DFT results

At the PBEsol level, ordered Hf0.5Zr1.5Ga (space group Fmm2, #42) (remark: without LO-TO splitting) shows a highest-frequency Γ mode without LO–TO splitting of 241 cm⁻¹.
According to PBEsol, ordered Mg0.5Zn0.5GeP2 (space group I-4, #82) has an average electron effective mass of 0.21 m0.
At the r²SCAN level, Nb3Ag (space group Cmmm, #65) shows a ⟨q_Bader⟩(Nb) of 0.18 e and a ⟨q_Bader⟩(Ag) of -0.54 e.
According to r²SCAN, CuIrF6 (space group C2/c, #15) has a bulk modulus B_0 of 48 GPa.
At the r²SCAN+rVV10 level, PdSbTe4 (space group P2/m, #10) shows a volume of 27.8 Å³ per atom.
At the r²SCAN+rVV10 with HSE06 band edges level, a selenium vacancy in SrCa2Se3 (space group P-3m1, #164) (1b lattice site, (x, y, z) = (0, 0, 0.5), growth limit where this defect forms most easily) (remark: further charges may be stable) shows an E_f(q = +2, E_F = E_VBM) of -3.26 eV, an E_f(q = +1, E_F = E_VBM) of -1.89 eV and an E_f(q = 0, E_F = E_VBM) of 0.51 eV.
According to r²SCAN+rVV10 with HSE06 band edges, FeS2(100) with a Pt3Si(10-1) overlayer (remark: this method failed a lab check: a barrier's change between two metals on one substrate) has a barrier height Φ_Bn of 0.27 eV and a barrier height Φ_Bp of 1.97 eV.
At the r²SCAN+D3 level, S56As21Se14Sb9 glass (remark: a learned potential made the glass) shows a formation energy of -0.039 eV per atom.
At the r²SCAN level, LiSr4Si4N8F (space group P4nc) shows a frequency of the strongest IR mode of 950 cm⁻¹, a highest infrared intensity among the vibrational modes of 6795 km/mol, a total infrared absorption intensity of 20776 km/mol and a highest polar longitudinal optical phonon frequency of 1116 cm⁻¹.
At the r²SCAN level, Y6RhZn5 (space group Cmmm, #65) shows an interband imaginary permittivity ε″ at 0.5 eV of 56, an interband imaginary permittivity ε″ at 0.75 eV of 35, an interband imaginary permittivity ε″ at 1 eV of 29, an interband imaginary permittivity ε″ at 1.25 eV of 22, an interband imaginary permittivity ε″ at 1.5 eV of 16 and an interband imaginary permittivity ε″ at 2 eV of 13.
According to r²SCAN, a small electron polaron in IrSbP (space group P21/c, #14) (remark: no self-trapped carrier was found) has a polaron stabilization energy of 0.00 eV.
According to PET-MAD-S 1.6 (machine-learned potential), BeSe (space group P42/mnm) (+1% uniaxial strain along [001]) has a softest optical mode frequency at q = 0 (negative if unstable) of 48.62 cm⁻¹, a κ_l,avg (300 K) of 39.02 W/m·K, a phonon thermal conductivity perpendicular to the c-axis at 300 K of 32.35 W/m·K, a phonon thermal conductivity along the c-axis at 300 K of 52.38 W/m·K and a Tr(κ_L)/3 at 300 K with zero isotopic mass variance of 52.19 W/m·K.
According to optB86b-vdW, TiV2C2 (space group R-3m, #166) has a formation enthalpy of -0.70 eV per atom.
At the r²SCAN+SOC level, substitutional boron on the phosphorus site (next to 4 Sc, 4 Ti and 1 Zr) in ScZrTi2P2 (space group I4mm, #107) (1-in-10 replacement) shows a density of states within about 0.4 eV of the Fermi energy of 0.766 states/eV per atom.
According to r²SCAN, a (100)-oriented surface of Nd2HgO4 (space group C2/m, #12) (O termination above O and NdHg) has a surface energy σ of 0.65 J/m².
At the r²SCAN+rVV10 level, Al2O3/B2O3-doped SiO2 glass (16.8 mol% Al2O3 and 7.5 mol% B2O3) (remark: a learned potential made the glass) shows a constant-volume specific heat (harmonic approximation, 500 K) of 1.00 kJ/(kg K) and a constant-volume specific heat (harmonic approximation, 600 K) of 1.07 kJ/(kg K).
According to HSE06, Li2MgI4 (space group Imma) has an energy relative to the Cmmm ordering of 57.12 meV atom⁻¹.
At the MACE-MPA-0 (machine-learned potential) level, ordered AlSb0.25As0.75 (space group Amm2, #38) shows a formation enthalpy of -0.38 eV per atom.
According to r²SCAN+rVV10, Zn(10-10)/single-layer SnO has a vacuum level shift on adding the 2D layer of -0.394 eV.
At the r²SCAN+rVV10 level, Ru4Si3(001) grown on ZrIr3(100) shows a work of separation per unit area of 4.87 J/m², a shortest nearest-neighbor distance across the interface of 2.26 Å and a ΔΦ (film relative to the substrate) of -0.23 eV.
According to sX-LDA, AuInSTe (space group Cc, #9) has a calculated energy band gap of 1.98 eV.
At the r²SCAN+rVV10 level, BaSiN2(010) grown on cubic ZnS(110) shows a work of separation per unit area of 0.335 J/m², a shortest nearest-neighbor distance across the interface of 3.37 Å and an interface dipole barrier of -1.92 eV.
According to r²SCAN+rVV10, Ti4V2O13 (space group C2/c) has a bulk modulus B_0 of 181 GPa.
According to SCAN+rVV10, BeZn3SSe3 (space group P3m1) has a harmonic average of the effective mass of holes over crystal directions of 0.389 m0.